Calculated properties

1. orthorhombic LuInO3 in Pnma: r2SCAN pressure coefficient of the band gap dE_g/dP 41.2 meV/GPa, calculated volume deformation potential of the band gap a_V -6.46 eV, calculated rate of change of the minimum vertical gap with the natural logarithm of volume -6.46 eV, bulk modulus (K) 157 GPa
2. tetragonal AgBi2CuO2S2 in P-4m2: r2SCAN pressure coefficient of the band gap dE_g/dP 32.2 meV/GPa, calculated volume deformation potential of the band gap a_V -2.85 eV, calculated rate of change of the minimum vertical gap with the natural logarithm of volume -4.59 eV, bulk modulus (K) 88.5 GPa
3. CrSiF6·4H2O in P21/c: r2SCAN+U+rVV10 pressure coefficient of the band gap dE_g/dP -23.3 meV/GPa, calculated volume deformation potential of the band gap a_V 0.60 eV, calculated rate of change of the minimum vertical gap with the natural logarithm of volume 0.56 eV, d ln μ/d ln V of the magnetic moment μ 0.00, bulk modulus (K) 25.8 GPa
4. tetragonal Ag2BeSiTe4 in I-4: r2SCAN+rVV10 pressure coefficient of the band gap dE_g/dP 16.9 meV/GPa, calculated volume deformation potential of the band gap a_V -0.89 eV, calculated rate of change of the minimum vertical gap with the natural logarithm of volume -2.66 eV, bulk modulus (K) 52.7 GPa